r2SCAN+U predicts that CeTiO₃Cl (space group C2/m) has an energy above hull of 6 meV/atom and a density of 4.61 g/cm³.
r²SCAN gives ScHf3Ni4 (space group Pm) a calculated band gap with spin-orbit coupling of 0.00 eV.